formula  space group  method  inverse range of the screening [Å⁻¹]
orthorhombic In3AlN4  Pmn2_1  a fit to the RPA's screening (on r2SCAN's bands)  1.33